We ran PBE+D3(BJ) on a two-dimensional (2D) nanosheet of ZrMo₂S₆ (#8) (number of layers: 1) and found that its cleavage energy is 0.54 J/m².

When a sheet of PbSeO3 (P21/m) (1 layer) is calculated with rev-vdW-DF2, the cleavage energy is 0.67 J/m².

When a two-dimensional (2D) nanosheet of ordered Sn₀.₅Ge₀.₅Se₂ (#10) (number of layers: 1) is calculated with vdW-DF-cx, the cleavage energy is 0.32 J/m².

We ran LDA on a two-dimensional (2D) nanosheet of TiSnS₂Se₂ (#10) (number of layers: 1) and found that its cleavage energy is 0.23 J/m².

When a sheet of WSTe (P-3m1) (5 layers) is calculated with PBE+D3(BJ), the cleavage energy is 0.64 J/m².

We ran PBE+D3(BJ) on a sheet of GeP (C2/m) (2 layers) and found that its cleavage energy is 0.55 J/m².

When a two-dimensional (2D) nanosheet of ordered Hf₀.₅Ti₀.₅S₂ (#10) (2-layer) is calculated with PBE+D3(BJ), the cleavage energy is 0.47 J/m².

We ran PBE+D3(BJ) on a two-dimensional (2D) nanosheet of ordered W₀.₅Mo₀.₅Te₂ (#6) (number of layers: 1) and found that its cleavage energy is 0.57 J/m².

When a two-dimensional (2D) nanosheet of Hg₂SiO₄ (#70) (2-layer) is calculated with PBE+D3(BJ) (remark: doubtful), the cleavage energy is 0.67 J/m².

We ran PET-MAD-S 1.6+D3(BJ) (machine-learned potential) on a two-dimensional (2D) nanosheet of HfSSe (#12) (3-layer) and found that its cleavage energy is 0.34 J/m².

We ran PBE+D3(BJ) on a two-dimensional (2D) nanosheet of rhombohedral antimony selenide (3-layer) and found that its cleavage energy is 0.43 J/m².

When a two-dimensional (2D) nanosheet of hafnium diselenide (#194) (3-layer) is calculated with PBE+D3(BJ), the cleavage energy is 0.43 J/m².

We ran MACE-MPA-0+D3(BJ) (machine-learned potential) on a two-dimensional (2D) nanosheet of Janus SnSSe (4-layer) and found that its cleavage energy is 0.39 J/m².

We ran r²SCAN+D4 on a two-dimensional (2D) nanosheet of ordered InTe₀.₅Se₀.₅ (#160) (number of layers: 1) and found that its cleavage energy is 0.20 J/m².

We ran rev-vdW-DF2 on a sheet of SnGeBi4Te8 (C2/m) (2 layers) and found that its cleavage energy is 0.32 J/m².

When a two-dimensional (2D) nanosheet of beta-gallium selenide (#194) (3-layer) is calculated with r²SCAN+D3(BJ), the cleavage energy is 0.26 J/m².

When a two-dimensional (2D) nanosheet of ordered Sn₀.₅Ge₀.₅SSe (#6) (2-layer) is calculated with PBE+D3(BJ), the cleavage energy is 0.37 J/m².

When a two-dimensional (2D) nanosheet of 3R-tungsten disulfide (number of layers: 1) is calculated with rev-vdW-DF2, the cleavage energy is 0.37 J/m².

We ran PBE+D3(BJ) on a two-dimensional (2D) nanosheet of 2H-vanadium disulfide (3-layer) and found that its cleavage energy is 0.58 J/m².

When a two-dimensional (2D) nanosheet of ordered Bi₂S₁.₅Te₁.₅ (#12) (number of layers: 1) is calculated with PET-OMAD-S+D3(BJ) (machine-learned potential), the cleavage energy is 0.59 J/m².

We ran PBE+D3(BJ) on a two-dimensional (2D) nanosheet of MoReSe₄ (#8) (3-layer) and found that its cleavage energy is 0.61 J/m².

When a two-dimensional (2D) nanosheet of PtPBr (#156) (5-layer) is calculated with PET-OMat-S (machine-learned potential) (remark: doubtful: it includes the strain energy of another functional's geometry), the cleavage energy is -0.16 J/m².

We ran PBE+D3(BJ) on a two-dimensional (2D) nanosheet of ReSTe (#160) (2-layer) and found that its cleavage energy is 0.70 J/m².

We ran SevenNet-l3i5+D3(BJ) (machine-learned potential) on a sheet of 1T-SnSe2 (P-3m1) (4 layers) and found that its cleavage energy is 0.34 J/m².

When a two-dimensional (2D) nanosheet of SnMoO₅ (#11) (number of layers: 1) is calculated with vdW-DF-C09, the cleavage energy is 0.71 J/m².

When a two-dimensional (2D) nanosheet of aluminum chloride (#12) (number of layers: 1) is calculated with PBE+D3(BJ), the cleavage energy is 0.18 J/m².

When a two-dimensional (2D) nanosheet of PtCdSb₃ (#107) (number of layers: 1) is calculated with PBE+D3(BJ), the cleavage energy is 0.84 J/m².

We ran LDA on a two-dimensional (2D) nanosheet of MoSeTe (#186) (2-layer) and found that its cleavage energy is 0.30 J/m².

When a two-dimensional (2D) nanosheet of hafnium ditelluride (#164) (3-layer) is calculated with rev-vdW-DF2, the cleavage energy is 0.38 J/m².

We ran r²SCAN+D3(BJ) on a sheet of BiIr2NbS8 (Pmn21) (2 layers) and found that its cleavage energy is 0.39 J/m².

When a two-dimensional (2D) nanosheet of ordered Mo₀.₅W₀.₅S₂ (#8) (3-layer) is calculated with PBE+D3(BJ), the cleavage energy is 0.57 J/m².

We ran rev-vdW-DF2 on a sheet of 3R-MoSe2 (R3m) (1 layer) and found that its cleavage energy is 0.38 J/m².